Simulation summary

- NbAuAl (space group I4mm): PET-OMAD-S (machine-learned potential) conventional cell volume 97.69 Å³, number of atoms in the cell 6
- CTi3O8 (space group R3m): DFT (PBEsol) unit cell volume (hexagonal axes) 708.6 Å³, number of atoms in the cell 36